Simulation summary

BaNd$_{2}$O$_{5}$Zn in I4/mcm by r2SCAN -> phonon entropy S$_{ph}$(50 K) 18.9 J/(mol K), phonon entropy S$_{ph}$(100 K) 69.3 J/(mol K), phonon entropy S$_{ph}$(200 K) 163.8 J/(mol K), phonon entropy S$_{ph}$(298 K) 235.8 J/(mol K), phonon entropy S$_{ph}$(600 K) 378.9 J/(mol K), phonon entropy S$_{ph}$(1000 K) 490.5 J/(mol K)
AgO$_{6}$SbW in P$\bar{3}$1c by r2SCAN -> phonon entropy S$_{ph}$(50 K) 32.4 J/(mol K), phonon entropy S$_{ph}$(100 K) 73.8 J/(mol K), phonon entropy S$_{ph}$(200 K) 146.7 J/(mol K), phonon entropy S$_{ph}$(298 K) 207.9 J/(mol K), phonon entropy S$_{ph}$(600 K) 341.1 J/(mol K), phonon entropy S$_{ph}$(1000 K) 450.0 J/(mol K)
HoK$_{3}$O$_{7}$Si$_{2}$ in P6$_{3}$/mcm by r2SCAN -> phonon entropy S$_{ph}$(50 K) 23 J/(mol K), phonon entropy S$_{ph}$(100 K) 87 J/(mol K), phonon entropy S$_{ph}$(200 K) 203 J/(mol K), phonon entropy S$_{ph}$(298 K) 291 J/(mol K), phonon entropy S$_{ph}$(600 K) 480 J/(mol K), phonon entropy S$_{ph}$(1000 K) 636 J/(mol K)
holmium tantalate (HoTaO4) in P2/c by r2SCAN -> phonon entropy S$_{ph}$(50 K) 8.4 J/(mol K), phonon entropy S$_{ph}$(100 K) 31.2 J/(mol K), phonon entropy S$_{ph}$(200 K) 79.2 J/(mol K), phonon entropy S$_{ph}$(298 K) 120.0 J/(mol K), phonon entropy S$_{ph}$(600 K) 209.4 J/(mol K), phonon entropy S$_{ph}$(1000 K) 282.0 J/(mol K)
HfNCl in R-3m by r2SCAN+rVV10 -> phonon entropy S$_{ph}$(50 K) 4.8 J/(mol K), phonon entropy S$_{ph}$(100 K) 19.8 J/(mol K), phonon entropy S$_{ph}$(200 K) 48.3 J/(mol K), phonon entropy S$_{ph}$(298 K) 70.5 J/(mol K), phonon entropy S$_{ph}$(600 K) 116.4 J/(mol K), phonon entropy S$_{ph}$(1000 K) 153.0 J/(mol K)
Ba$_{2}$NbO$_{6}$Rh in Fm$\bar{3}$m by r2SCAN -> phonon entropy S$_{ph}$(50 K) 14 J/(mol K), phonon entropy S$_{ph}$(100 K) 54 J/(mol K), phonon entropy S$_{ph}$(200 K) 142 J/(mol K), phonon entropy S$_{ph}$(298 K) 215 J/(mol K), phonon entropy S$_{ph}$(600 K) 369 J/(mol K), phonon entropy S$_{ph}$(1000 K) 492 J/(mol K)
AsNi$_{3}$O$_{8}$V in C2/m by r2SCAN+U -> phonon entropy S$_{ph}$(50 K) 8 J/(mol K), phonon entropy S$_{ph}$(100 K) 43 J/(mol K), phonon entropy S$_{ph}$(200 K) 136 J/(mol K), phonon entropy S$_{ph}$(298 K) 221 J/(mol K), phonon entropy S$_{ph}$(600 K) 410 J/(mol K), phonon entropy S$_{ph}$(1000 K) 566 J/(mol K)
CeOsSi in P4/nmm by r2SCAN -> phonon entropy S$_{ph}$(50 K) 12.0 J/(mol K), phonon entropy S$_{ph}$(100 K) 35.7 J/(mol K), phonon entropy S$_{ph}$(200 K) 73.2 J/(mol K), phonon entropy S$_{ph}$(298 K) 99.6 J/(mol K), phonon entropy S$_{ph}$(600 K) 149.4 J/(mol K), phonon entropy S$_{ph}$(1000 K) 187.2 J/(mol K)